Simulation summary

- FeScC2 (P4/nmm): DFT (r2SCAN) magnetic moment 0.00 μB per formula unit
- VNpCsCl6 (P312): r2SCAN+U+rVV10 magnetic moment 0.00 μB per formula unit
- Ni2Co3Fe (C2/m): DFT (PBEsol) (remark: another spin order may be lower) total spin moment 8.67 μB/formula unit
- Al5CoAg4 (P4/mmm): DFT (PBEsol) (remark: another spin order may be lower) total magnetic moment 0.56 μB per formula unit